First-principles data

According to GGA-PBEsol, PdLi in P-6m2 has an absolute entropy at 298.15 K of 54.92 J/(mol K).